Calculated properties

| Crystal | Symmetry | Functional | Result |
|---|---|---|---|
| Ti4AuC2Bi | P-6m2 | DFT-r2SCAN | number of 3d electrons per titanium atom in filled states 2.8; titanium 3d band centre (filled states only, Fermi level at zero) -2.49 eV; number of 5d electrons per gold atom in filled states 9.6; gold 5d band centre (filled states only, Fermi level at zero) -4.62 eV; number of 2p electrons per carbon atom in filled states 3.4; carbon 2p band centre (filled states only, Fermi level at zero) -3.61 eV |
| KAgSeO4 | P31c | DFT-r2SCAN | number of 2p electrons per oxygen atom in filled states 4.9; occupied O 2p band center relative to the valence band maximum -2.98 eV |
| La3YAl8 | P3m1 | DFT-r2SCAN | number of 5d electrons per lanthanum atom in filled states 2.4; lanthanum 5d band centre (filled states only, Fermi level at zero) -1.97 eV; number of 4f electrons per lanthanum atom in filled states 0.2; lanthanum 4f band centre (filled states only, Fermi level at zero) -1.26 eV; number of 4d electrons per yttrium atom in filled states 2.1; yttrium 4d band centre (filled states only, Fermi level at zero) -1.78 eV |
| YNiAl4Ge2 | R-3m | DFT-r2SCAN | number of 4s electrons per germanium atom in filled states 1.3; germanium 4s band centre (filled states only, Fermi level at zero) -8.88 eV; number of 4p electrons per germanium atom in filled states 3.2; germanium 4p band centre (filled states only, Fermi level at zero) -2.85 eV |
| ordered Ga0.5Al0.5Br2 | Pnna | r²SCAN+rVV10 | number of 4s electrons per gallium atom in filled states 2.0; occupied Ga 4s band center relative to the valence band maximum -2.50 eV; number of 4p electrons per gallium atom in filled states 0.8; number of 3p electrons per aluminum atom in filled states 1.6; number of 4p electrons per bromine atom in filled states 5.3; occupied Br 4p band center relative to the valence band maximum -1.88 eV |
| Cu3Zn4 | P63/m | DFT-r2SCAN | number of 3d electrons per copper atom in filled states 9.8; copper 3d band centre (filled states only, Fermi level at zero) -3.35 eV; number of 3d electrons per zinc atom in filled states 10; zinc 3d band centre (filled states only, Fermi level at zero) -7.83 eV |
| Na3Pt4Ge4 | I-43m | DFT-r2SCAN | number of 5d electrons per platinum atom in filled states 9.0; platinum 5d band centre (filled states only, Fermi level at zero) -4.01 eV; number of 4s electrons per germanium atom in filled states 1.6; germanium 4s band centre (filled states only, Fermi level at zero) -9.12 eV; number of 4p electrons per germanium atom in filled states 2.9; germanium 4p band centre (filled states only, Fermi level at zero) -3.69 eV |
| Ti6GaC4 | Cmcm | DFT-r2SCAN | number of 3d electrons per titanium atom in filled states 2.8; titanium 3d band centre (filled states only, Fermi level at zero) -2.49 eV; number of 4s electrons per gallium atom in filled states 1.2; gallium 4s band centre (filled states only, Fermi level at zero) -6.68 eV; number of 4p electrons per gallium atom in filled states 2.6; gallium 4p band centre (filled states only, Fermi level at zero) -2.18 eV |